DFT results

Task: estimate the DFT-PBEsol result for VPbO4 (Cmmm, no. 65) (remark: not the ground state).
Answer: unit cell volume (12 atoms) 143.9 Å³

Q: What does DFT-PBEsol give for In3Ga2N5 (Cm, no. 8)?
A: The unit cell volume is 274.4 Å³, the number of formula units Z is 2 and the volume per atom is 13.72 Å³.

Task: estimate the DFT-PBEsol result for ScMnPb (P4/nmm, no. 129).
Answer: volume of the unit cell 118.2 Å³ and number of formula units Z 2

Q: What does PET-OMat-S (machine-learned potential) give for La2NiLiSb4 (P-4m2)?
A: The cell volume V (Z = 1) is 200.0 Å³.